According to r²SCAN+rVV10, triclinic C8H8Cl2N4Pd (space group P-1) has an energy separation between the two highest valence bands of 0.05 eV.
According to r2SCAN meta-GGA, CuCoSe6 (space group P-1) has a solar energy absorption of an opaque layer of 58 %, a visible transmittance T_vis at a film thickness of 10 nm of 32 %, a width of the energy range where the principal components of Re ε differ in sign of 0.00 eV and an absorptive part ε2 of the interband dielectric function averaged from 800 to 2500 nm of 15.
At the r2SCAN meta-GGA level, monoclinic SrVO6P (space group P21/c) shows a static εr of 12.4.
At the r²SCAN+rVV10 with HSE06 band edges level, La at the Hg position in stannite HgCu2SiTe4 (space group I-42m) (under the most favorable growth conditions for the defect) shows a defect formation energy of the +1 charge state for EF at the valence band edge of 1.49 eV, a defect formation energy of the 0 charge state for EF at the valence band edge of 2.32 eV and a defect formation energy of the -1 charge state for EF at the valence band edge of 3.65 eV.
At the r²SCAN+rVV10 level, trigonal SrAg2C2O6 (space group P-3) (remark: elastically unstable) shows an elastic stiffness C15 of -1.1 GPa.
According to r²SCAN+rVV10, C12H12Cl2N2Zn (space group P21/m) has an average Bader volume of N of 13.6 Å³, an average Bader volume of H of 6.6 Å³, an average Bader volume of Zn of 11.9 Å³, an average Bader volume of C of 10.1 Å³ and an average Bader volume of Cl of 33.8 Å³.
At the r2SCAN meta-GGA level, a neutral Y-on-Pd antisite (4-fold site) in Y2Pd3CuGa4 (space group P-4m2) (30-atom cell) shows a density of states N(E) averaged over approximately EF ± 0.4 eV of 0.506 states/eV per atom.
According to DFT (PBEsol), the hexagonal Al3RhIr2Zr3 (10-10) surface (space group P-62m) (d_slab = 6.1 Å) has a work function φ of 3.67 eV.
At the r²SCAN+D3(BJ) level, trigonal InB7P6As2 (space group P3m1) ((0001)-plane biaxial strain: -1.6%) shows a density of states N(E) averaged over approximately EF ± 0.4 eV of 0.098 states/eV per atom, a strain energy of 8.976 meV atom⁻¹ and an average in-plane stress (tensile positive) of -6.566 GPa.
According to r²SCAN+rVV10 and r²SCAN, Ba2Ca2BiSbSe (space group I4mm) has a dimensionless Fröhlich coupling strength for electrons of 1.29, an e⁻ polaron binding energy of 19 meV, a m*_pol (electron) of 0.32 mₑ, a hole Fröhlich parameter αh of 2.23, a h⁺ polaron binding energy of 32 meV and a mean polar LO phonon energy of 14 meV.
At the r²SCAN with spin–orbit coupling level, BiHfZrO6 (space group Cmm2) shows a spin splitting of the valence band of 6 meV and a CB spin splitting of 0.00 meV.
According to r²SCAN+rVV10, a neutral N vacancy in UNBr (space group P4/nmm) (N-rich) has a ΔEf without atomic relaxation of 4.35 eV.
At the r2SCAN meta-GGA level, tetragonal Mg3ScLa4 (space group P4/mmm) shows a D(EF) of 1.06 per eV per atom.
At the r²SCANh level, trigonal CoBaTeO6 (space group P312) (remark: the magnetic order is undecided) shows a magnetization M of 0.00 μB per atom.
According to HSE06 hybrid DFT, CuNi5Te8 (space group I-4m2) has a density of states N(E) averaged over approximately EF ± 0.4 eV of 0.479 states/eV per atom.
At the r2SCAN meta-GGA level, tetragonal Al3YLa12 (space group P4/mmm) shows a reflectance at 450 nm of 68 %, a reflectance at 550 nm of 71 %, a reflectance at 633 nm of 70 % and a reflectance at 650 nm of 70 %.
At the r²SCAN+rVV10 level, Td-niobium iridium tetratelluride shows a D(EF) of 0.17 per eV per atom.
According to r2SCAN meta-GGA, triclinic Au4Pd7Hf (space group P-1) has a per-atom electron population of the occupied Hf(5d) states of 2.6, a normalized first moment of the occupied Hf 5d projected density of states about EF of -3.56 eV, a per-atom electron population of the occupied Pd(4d) states of 9.4, a normalized first moment of the occupied Pd 4d projected density of states about EF of -2.65 eV, a per-atom electron population of the occupied Au(5d) states of 9.7 and a normalized first moment of the occupied Au 5d projected density of states about EF of -4.41 eV.
At the r2SCAN meta-GGA level, cubic Li6O5PBr (space group F-43m) (remark: signs depend on the cell's orientation) shows a second-order nonlinear coefficient d14 of -0.14 pm/V.
At the r²SCAN+rVV10 level, triclinic C32H20N4 (space group P-1) shows a calculated energy gap of 1.98 eV.
At the r²SCAN+rVV10 with HSE06 band edges level, a Te vacancy in orthorhombic BaTeS3 (space group Pnma) (under the most favorable growth conditions for the defect) shows an energy of defect formation with the Fermi level at the gap centre of 0.76 eV.
At the r2SCAN meta-GGA level, La2Ir3CuSb4 (space group P-4m2) shows an average Bader volume of La of 22.4 Å³, an average Bader volume of Ir of 24.3 Å³, an average Bader volume of Cu of 15.4 Å³ and an average Bader volume of Sb of 21.7 Å³.
At the r2SCAN meta-GGA level, Ti on Si's site in amorphous Si3N4 (mean over sites, Fermi level at the valence band's top, against ω-Ti and Si) (remark: the same calculation in HSE06 failed its lab check in oxides; a learned potential made the glass) shows a formation energy in charge state +1 of -0.92 eV, a formation energy in charge state 0 of -1.13 eV, a formation energy in charge state -1 of 1.34 eV and a formation energy in charge state -2 of 3.81 eV.
According to r²SCAN+rVV10, YB (space group R-3m) has a G of 31 GPa and an E-modulus of 83 GPa.